Simulation summary

C5 Hf1 Ti5 in C2/m by r2SCAN meta-GGA -> unit cell volume (Z = 2) 254.5 Å³